Simulation summary

Bi2Sr2Ba2O [I4/mmm] by vdW-DF3-opt1 (remark: doubtful: the cell and its end members may not have kept one structure) => energy of mixing from Ba4Bi2O and Sr4Bi2O in the I4/mmm structure 91.31 meV/atom